DFT (r2SCAN) gives Zr6Ru7Al16 (space group No. 225) a C11 of 223 GPa, a C12 of 125 GPa and a C44 of 104 GPa.